DFT results

compound & symmetry & theory & result \\
\hline
TaMn$_{2}$AlB$_{4}$ & #47 & MACE-MPA-0 (machine-learned potential) & volume of the conventional unit cell 74.03 Å³; number of atoms in the cell 8; volume per atom 9.254 Å³ \\
Nb$_{2}$RuCo$_{3}$ & #194 & DFT (r2SCAN) & volume of the conventional unit cell (12 atoms) 161.9 Å³ \\
NiFe & #227 & SevenNet-0 (machine-learned potential) & volume of the conventional unit cell 361.6 Å³; number of formula units Z 16 \\
Ca$_{3}$Mg$_{9}$Zn$_{2}$ & #71 & DFT (r2SCAN) & volume of the conventional unit cell (28 atoms) 701.7 Å³ \\
AgNiP & #139 & r²SCAN+rVV10 & volume of the conventional unit cell (Z = 4) 168.8 Å³ \\
Ag$_{4}$Sn$_{3}$Se$_{8}$ & #213 & r²SCAN+rVV10 & volume of the conventional unit cell 1402 Å³; number of atoms in the cell 60 \\
Rb$_{2}$CsTeH & #123 & PET-OMat-S (machine-learned potential) & volume of the conventional unit cell (Z = 1) 193.0 Å³; volume per atom 38.59 Å³ \\
CrSi31O64 & C2 & DFT (r2SCAN) & volume of the conventional unit cell 2761 Å³; number of formula units Z 2; volume per atom 14.38 Å³ \\
AgAu & #123 & DFT-PBEsol & volume of the conventional unit cell (2 atoms) 33.52 Å³ \\
TlYCl6 & R-3 & r²SCAN+rVV10 & volume of the conventional unit cell (hexagonal axes) 631.9 Å³; number of atoms in the cell 24 \\
Mg (magnesium) & #229 & revPBE & volume of the conventional unit cell 46.64 Å³; number of atoms in the cell 2 \\
BaZnO2 & Cmcm & DFT (r2SCAN) & volume of the conventional unit cell 247.8 Å³; number of atoms in the cell 16 \\